Calculated properties

HfZr2GeO8 (Pmm2)
functional: GGA-PBEsol
volume of the conventional unit cell: 129.3 Å³
number of atoms in the cell: 12
volume per atom: 10.77 Å³

tin arsenide (P63/mmc)
functional: GGA-PBEsol
volume of the conventional unit cell: 94.84 Å³
number of formula units Z: 2